First-principles data

Compound  Symmetry  System  Functional  Remark  Result
terbium titanate  Fd-3m, No. 227  electrons as charge carriers  DFT-HSE06  -  Seebeck coefficient α for a doping density of 1e+18/cm³ at 600 K -693 uV/K; Seebeck coefficient α for a doping density of 1e+19/cm³ at 600 K -495 uV/K; Seebeck coefficient α for a doping density of 1e+20/cm³ at 600 K -306 uV/K; Seebeck coefficient α for a doping density of 1e+21/cm³ at 600 K -162 uV/K
S4 Sc1 Ta1  P2/m, No. 10  -  r2SCAN + SOC  The undoped crystal's own electrons and holes change the coefficient by 10 μV/K or more up to 10¹⁸ per cm³ at 300 K, up to 10¹⁹ at 600 K and up to 10²⁰ at 900 K, and the second set's often at heavier doping and lower temperature too. Those values, of which some even have their sign reversed, hang on the gap, and on giving electrons and holes the same relaxation time. r2SCAN usually makes a gap too narrow. HSE06 gives these bands a gap of 0.70 eV  undoped conductivity σ divided by scattering time τ at 300 K 0.011 ×10¹⁸ per Ω m s; undoped conductivity σ divided by scattering time τ at 600 K 0.64 ×10¹⁸ per Ω m s; undoped conductivity σ divided by scattering time τ at 900 K 3.1 ×10¹⁸ per Ω m s
Cr4 Pu1 Se8  R-3m, No. 166  -  DFT-r2SCAN  -  total magnetic moment per atom 1.23 Bohr magnetons per atom
Sc2VAl3  R-3m  -  DFT-r2SCAN  metallic, and in good metals electrons carry most of the heat  Pugh's ratio B/G 1.31; longitudinal sound velocity 7.53 km/s; transverse sound velocity 4.63 km/s; average sound velocity 5.11 km/s; θD 579 K; κ_min 1.4 W/m·K
TiGe2(010)/Ag2BaS2(0001) interface  -  -  r2SCAN+rVV10  this method failed a lab check: work of separation  ideal work of separation 1.01 J/m²
Ag2 O4 Ru1  C2/m, No. 12  -  DFT-r2SCAN  -  wavelength at the reflectance minimum 440 nm; reflectivity at the bottom of the spectral dip 25 %
Ca2 O4 Zr1  Pbam, No. 55  calcium-site lithium  DD-RSH-CAM  further charges may be stable  (+/0) thermodynamic transition level above the valence band edge 1.33 eV; (+/0) thermodynamic transition level below the conduction band edge 5.62 eV; (0/−) thermodynamic transition level above the valence band edge 1.84 eV; (0/−) thermodynamic transition level below the conduction band edge 5.10 eV
Ag1 Au1 O4 Sr2  C2/m, No. 12  neutral silver on the strontium site, 24-atom cell  DFT-HSE06  doubtful  net spin magnetization integrated over the cell 1 Bohr magnetons
strontium dioxide  Pnma, No. 62  electrons as charge carriers  r2SCAN + SOC  -  Seebeck coefficient α for a doping density of 1e+18/cm³ at 600 K -664 uV/K; Seebeck coefficient α for a doping density of 1e+19/cm³ at 600 K -466 uV/K; Seebeck coefficient α for a doping density of 1e+20/cm³ at 600 K -273 uV/K; Seebeck coefficient α for a doping density of 1e+21/cm³ at 600 K -104 uV/K
germanium disulphide  P4_2/nmc, No. 137  +2.4% shear strain between [100] and [001]  r2SCAN+D3(BJ)  -  strain energy per atom 0.447 meV/atom; shear stress τ 0.309 GPa
O16 Sr2 Zr7  R-3, No. 148  -  DFT-r2SCAN  -  m*_DOS (electrons) 11 mₑ; Nc at 300 K 9.2e+20 per cm³; energy separation to the next conduction band 0.01 eV; effective hole mass 3.7 mₑ; density of states effective mass of holes 4.1 mₑ; effective DOS Nv (T = 300 K) 2.1e+20 per cm³
a-B2Hf2O7 on a SiGe3 substrate  -  -  DFT-r2SCAN  a learned potential made the glass; this method failed its lab check  dielectric layer mass density 5.603 g/cm^3; electronic dielectric constant of the gate insulator 3.046
Gd3BiSn4O14  R-3m  -  r2SCAN shifted to the HSE06 gap  -  direct absorption edge (α = 1 μm⁻¹) 5.31 eV; calculated onset–gap separation (E_onset − E_gap) 0.80 eV; direct absorption edge (α = 10 μm⁻¹) 5.42 eV; coefficient of direct absorption for 589 nm light 0.00 per μm; theoretical maximum power conversion efficiency of a 0.5 μm thick solar cell from direct absorption 0.0 %
Cd1 Mg1 S2  R3m, No. 160  -  DFT-r2SCAN  -  frequency of the most intense Raman mode 63 1/cm; area % of the strongest Raman peak 77; Raman scattering efficiency of the most intense mode 260 ×10⁻⁹ per cm per sr; Raman scattering efficiency integrated over the whole spectrum 330 ×10⁻⁹ per cm per sr; average electronic contribution to the dielectric constant 4.53
Ba2 Ga1 Pd2  Immm, No. 71  -  DFT-r2SCAN  -  abs(CQ) for Pd 122 MHz; highest-frequency Pd NQR line 33.1 MHz; gallium electric field gradient (Vzz) 4.19 ×10²¹ V/m²; EFG asymmetry parameter η at the Ga site 0.40; abs(CQ) for Ga 17.3 MHz; highest-frequency Ga NQR line 8.89 MHz
Ca2 O3 Sc1  Immm, No. 71  (001) surface plane, 14.8 Å film  MACE-MPA-0 (machine-learned potential)  -  surface formation energy 0.53 J/m²
Ga2 N4 Sr3  Pnna, No. 52  -  r2SCAN shifted to the HSE06 gap  -  refractive index n (λ → ∞) 2.30; ε∞ 5.28; refractive index n (λ = 589 nm) 2.42; zero-frequency electronic birefringence Δn(0) 0.082; refractive-index anisotropy at 589 nm 0.080; Abbe's number 13
tricopper silicide  I4/mmm, No. 139  -  DFT-r2SCAN  -  modulus of rigidity 66 GPa; Young's modulus 176 GPa
TiF4  P-1  -  r2SCAN+rVV10  -  me* at 6° from a 12 mₑ; electron effective mass me* at 16° from c 50 mₑ
amorphous Ge34Te34As32  -  -  r2SCAN+rVV10  a learned potential made the glass  dens. 5.196 g/cm^3; Young's modulus 27.966 GPa; mean coordination number ⟨r⟩ 3.000; average bond distance 2.574 Å; formation energy per atom (E_form) 0.083 eV atom⁻¹
Ni10 Sr1 Y1  Pmmm, No. 47  -  DFT-r2SCAN  -  strontium site moment -0.04 Bohr magnetons; yttrium site moment -0.08 Bohr magnetons
Cu1 Sb1 V1  P4/nmm, No. 129  -  DFT-r2SCAN  -  V 3d projected DOS at the Fermi level (states/eV per V atom) 0.94; Cu 3d projected DOS at the Fermi level (states/eV per Cu atom) 0.22; Sb 5s projected DOS at the Fermi level (states/eV per Sb atom) 0.060; Sb 5p projected DOS at the Fermi level (states/eV per Sb atom) 0.44
Ba1 Cl8 Na2 Np1  P2/m, No. 10  -  r2SCAN+U  -  formation enthalpy -2.25 eV atom⁻¹
In2 O6 Sn1 Zn1  R3, No. 146  electrons as charge carriers  HSE06 + SOC  -  Seebeck coefficient α for a doping density of 1e+18/cm³ at 900 K -445 uV/K; Seebeck coefficient α for a doping density of 1e+19/cm³ at 900 K -251 uV/K; Seebeck coefficient α for a doping density of 1e+20/cm³ at 900 K -93 uV/K